Calculated properties

Ag$_2$HfSiO$_5$ (space group P4/nmm) | DFT (r2SCAN) | unit cell volume (18 atoms): 241.9 Å³
Li10Zn4O9 (space group P42/nmc) | hybrid DFT (HSE06) | unit-cell volume: 433.8 Å³ | number of atoms in the cell: 46
Cd$_2$Zn$_3$S$_2$Te$_3$ (space group Cm) | DFT-PBEsol | unit-cell volume (20 atoms): 532.8 Å³
SrMoF6 (space group P312) | DFT (LDA) | cell volume (8 atoms): 124.3 Å³
Sn$_2$Pb$_2$SSe$_2$Te (space group Pmm2) | PET-OMat-S (machine-learned potential) | volume of the conventional unit cell: 243.8 Å³ | number of formula units Z: 1
Cs$_3$FeS$_4$ (space group I4/mmm) | DFT-PBEsol (remark: not the ground state) | unit cell volume (Z = 2): 544.7 Å³
LuInO3 (space group R-3) | DFT-PBEsol | cell volume V (hexagonal axes, 30 atoms): 394.9 Å³
MnZnCr$_3$AlSe$_8$ (space group R3m) | DFT (r2SCAN) | unit cell volume (hexagonal axes, Z = 3): 894.4 Å³
Zr$_4$Co$_2$In$_3$Sn$_2$ (space group P2/m) | DFT (r2SCAN) | unit cell volume (Z = 1): 224.2 Å³
GaAl$_3$O$_6$ (space group Pm) | DFT-PBEsol | cell volume: 138.7 Å³ | number of formula units Z: 1 | volume per atom: 13.87 Å³
Ag2SrCdCl6 (space group R3) | DFT (r2SCAN) | cell volume V (hexagonal axes, Z = 3): 780.5 Å³ | volume per atom: 26.02 Å³
La$_2$Cu$_7$AgSi$_4$ (space group Cm) | PET-OMAD-S (machine-learned potential) | volume of the conventional unit cell (28 atoms): 433.2 Å³ | volume per atom: 15.47 Å³
zinc-blende SiGe | GFN1-xTB (tight binding) | volume of the conventional unit cell: 185.1 Å³ | number of formula units Z: 4
KAgZrF$_6$ (space group P312) | DFT (r2SCAN) | unit-cell volume (Z = 1): 165.7 Å³ | volume per atom: 18.41 Å³
Nb$_2$VCN$_2$ (space group I4/mmm) | PBE+rVV10L | cell volume V (Z = 2): 124.5 Å³
GaAl$_2$N$_3$ (space group P3m1) | DFT-PBE | volume of the unit cell (6 atoms): 66.38 Å³ | volume per atom: 11.06 Å³
Mg3ZnO4 (space group Cmmm) | r2SCAN+D4 | conventional cell volume: 149.2 Å³ | number of formula units Z: 2 | volume per atom: 9.326 Å³
Li$_2$TaNbO$_6$ (space group R3) | vdW-DF2 | volume of the unit cell (hexagonal axes): 340.0 Å³ | number of formula units Z: 3 | volume per atom: 11.33 Å³
AgCu6Ge (space group P-6m2) | r2SCAN+rVV10 | unit cell volume: 100.3 Å³ | number of atoms in the cell: 8
Li$_3$N (lithium nitride) (space group P6$_3$/m) | hybrid DFT (HSE06) | unit cell volume (Z = 2): 81.60 Å³
Cu$_3$AgIn (space group Cm) | DFT-PBEsol | conventional cell volume (10 atoms): 142.9 Å³ | volume per atom: 14.29 Å³
Nb2Cu (space group P4/mmm) | PW91 | unit cell volume: 54.46 Å³ | number of formula units Z: 1
CuGaCl$_4$ (space group Cmmm) | PBE+D3 | unit cell volume: 252.6 Å³ | number of atoms in the cell: 12
Hf$_2$Zr$_2$O (space group P$\bar{3}$m1) | rMS-RPBEl | cell volume (5 atoms): 93.57 Å³
Sr$_{19}$In$_8$N$_7$ (space group Fm$\bar{3}$m) | r2SCAN+rVV10 | unit-cell volume: 3767 Å³ | number of atoms in the cell: 136
Ca$_4$Ni$_3$O$_{10}$ (space group Pbca) | DFT (r2SCAN) | conventional cell volume: 758.2 Å³ | number of atoms in the cell: 68 | volume per atom: 11.15 Å³
InBiSe$_2$ (space group Cm) | MACE-MPA-0 (machine-learned potential) | cell volume: 245.0 Å³ | number of formula units Z: 2
AgHf8C4Br8 (space group P-3m1) | DFT-PBEsol | conventional cell volume: 417.7 Å³ | number of atoms in the cell: 21 | volume per atom: 19.89 Å³
Sc$_3$Si$_2$ (space group P4/mbm) | DFT (r2SCAN) | conventional cell volume: 193.8 Å³ | number of atoms in the cell: 10
cubic perovskite cesium calcium fluoride | DFT (r2SCAN) | conventional cell volume (Z = 1): 92.10 Å³
Cd2SiO4 (space group Fddd) | PBE0 | unit cell volume: 704.5 Å³ | number of atoms in the cell: 56
SnGe$_3$ (space group R3m) | SevenNet-0 (machine-learned potential) | conventional cell volume (hexagonal axes, 12 atoms): 323.0 Å³ | volume per atom: 26.92 Å³